First-principles data

Q: What does LDA give for Al1 C3 Ge2 N1 Sn1 in Pm?
A: The energy of formation is 0.14 eV per atom.

Task: estimate the r2SCAN result for La1 Ni1 Rh1 Si2 in I-4m2.
Answer: field gradient Vzz (La) -3.06 ×10²¹ V/m², field gradient's asymmetry (La) 0.00, quadrupole coupling size (La) 15.2 MHz, highest NQR line (La) 3.26 MHz, field gradient Vzz (Ni) -3.51 ×10²¹ V/m² and field gradient's asymmetry (Ni) 0.00